Computed values

With DFT (r2SCAN), we obtain for the (110) facet of Co5Ga3 in #65 (half a layer of CoGa termination above CoGa and 2 Co) a γ_surf of 1.91 J m-2.

With r2SCAN+rVV10, we obtain for the (100) facet of zinc-blende magnesium telluride (half a layer of Mg termination above Te) a γ_surf of 0.64 J m-2.

Calculations on the (111) facet of HfNi4As2 in #136 (ISPIN = 1) with DFT (r2SCAN) yield a γ_surf of 1.58 J m-2.

Calculations on the (01-12) facet of Li2Sn2S3 in #166 with r2SCAN+rVV10 (remark: perhaps lowered by a distortion) yield a γ_surf of 0.33 J m-2.

Calculations on the (311) facet of V2TcOs in #225 with DFT (r2SCAN) yield a γ_surf of 3.35 J m-2.

With DFT (PBEsol), we obtain for the (11-20) facet of BaHfAs2 in #166 (4.0 Å thick film) a γ_surf of 0.65 J m-2.

Calculations on the (001) surface of Y4Mg3Zn in P4/mmm with DFT (r2SCAN) yield a γ_surf of 0.99 J m-2.

With r2SCAN+rVV10, we obtain for the (23-1) facet of ordered TiGe0.25Si1.75 in #2 a γ_surf of 1.79 J m-2.

Calculations on the (21-30) facet of Sc3Ir2In3 in #189 with DFT (r2SCAN) yield a γ_surf of 1.39 J m-2.

With DFT (r2SCAN), we obtain for the (101) surface of Gd3Zn11 in Immm a γ_surf of 1.34 J m-2.

Calculations on the (30-1) facet of Cu2MgSiSe2S2 in #5 (CuSeS termination above MgSi) with DFT (r2SCAN) yield a γ_surf of 0.55 J m-2.

Calculations on the (010) facet of K2Cu2SnTe4 in #42 with r2SCAN+rVV10 yield a γ_surf of 0.33 J m-2.